{"compound": "Ra₃TiS₅", "space_group": "I4/mcm", "method": "r2SCAN+rVV10", "unit cell volume [Å³]": 1053, "number of formula units Z": 4, "volume per atom [Å³]": 29.26}
{"compound": "Mg₁₉Al₆O₂₈", "space_group": "R3̄m", "method": "r2SCANh", "unit cell volume (hexagonal axes) [Å³]": 1469, "number of formula units Z": 3, "volume per atom [Å³]": 9.240}
{"compound": "V7W6", "space_group": "R-3m", "method": "PBEsol", "unit cell volume (hexagonal axes) [Å³]": 555.9, "number of formula units Z": 3}
{"compound": "Rb2HgZn2Br6", "space_group": "P-1", "method": "r2SCAN+rVV10", "unit cell volume (11 atoms) [Å³]": 375.6}
{"compound": "TiRu₅", "space_group": "Cmmm", "method": "r²SCAN", "unit cell volume [Å³]": 167.8, "number of atoms in the cell": 12, "volume per atom [Å³]": 13.98}
{"compound": "Cd₂Br₅Cl", "space_group": "C2", "method": "PBEsol", "unit cell volume [Å³]": 573.9, "number of formula units Z": 2}
{"compound": "In6O", "space_group": "R-3m", "method": "r²SCAN", "unit cell volume (hexagonal axes) [Å³]": 1285, "number of formula units Z": 6}
{"compound": "InSb₃S₆", "space_group": "P2₁/m", "method": "r2SCAN+rVV10", "unit cell volume [Å³]": 498.4, "number of atoms in the cell": 20}
{"compound": "Zn₆Se₅O", "space_group": "P31m", "method": "PET-MAD-S 1.6+D3(BJ) (machine-learned potential)", "unit cell volume (12 atoms) [Å³]": 241.8}
{"compound": "ZnSe (zinc selenide)", "space_group": "P4₂/mnm", "method": "WC", "unit cell volume [Å³]": 194.4, "number of formula units Z": 4}
{"compound": "AgIn₂Sn", "space_group": "P4/mmm", "method": "r²SCAN", "unit cell volume [Å³]": 94.36, "number of atoms in the cell": 4}
{"compound": "Cu2SiS3", "space_group": "Cmc21", "method": "HSE06", "unit cell volume [Å³]": 428.6, "number of formula units Z": 4, "volume per atom [Å³]": 17.86}
{"compound": "PbTiO₃ (lead titanate)", "space_group": "Amm2", "method": "PBEsol", "unit cell volume (Z = 2) [Å³]": 123.5}
{"compound": "Ba2Br4·H2O", "space_group": "Pmm2", "method": "r²SCAN", "unit cell volume [Å³]": 238.4, "number of formula units Z": 1}
{"compound": "HfTaZr", "space_group": "P3m1", "method": "PET-MAD-S 1.6 (machine-learned potential)", "unit cell volume (Z = 1) [Å³]": 62.48, "volume per atom [Å³]": 20.83}
{"compound": "La₂Mg₃Ru₂", "space_group": "C2/m", "method": "r²SCAN", "unit cell volume [Å³]": 329.8, "number of atoms in the cell": 14}
{"compound": "PbHgTi₂O₆", "space_group": "P4₂/nmc", "method": "r2SCAN+rVV10", "unit cell volume [Å³]": 466.8, "number of formula units Z": 4}
{"compound": "TiGe", "space_group": "P63/mmc", "method": "PET-OMAD-S (machine-learned potential)", "unit cell volume [Å³]": 83.72, "number of atoms in the cell": 4}
{"compound": "MgHgS₂", "space_group": "R3̄m", "method": "PET-OMAD-S (machine-learned potential)", "unit cell volume (hexagonal axes) [Å³]": 284.0, "number of formula units Z": 3}
{"compound": "Ag2HgGeSe3S", "space_group": "Pmn21", "method": "r2SCAN+rVV10", "unit cell volume [Å³]": 401.4, "number of formula units Z": 2, "volume per atom [Å³]": 25.09}
{"compound": "Cd₂OF₂", "space_group": "P3̄m1", "method": "r2SCAN+rVV10", "unit cell volume [Å³]": 64.65, "number of formula units Z": 1}
{"compound": "SnGeO₂", "space_group": "P4/nmm", "method": "vdW-DF-cx", "unit cell volume [Å³]": 128.4, "number of atoms in the cell": 8, "volume per atom [Å³]": 16.05}
{"compound": "LuCuS₂", "space_group": "P2₁/c", "method": "PBE", "unit cell volume (Z = 4) [Å³]": 289.1}
{"compound": "Mg₂CdZnSe₃S", "space_group": "Amm2", "method": "HSE06", "unit cell volume [Å³]": 403.8, "number of atoms in the cell": 16}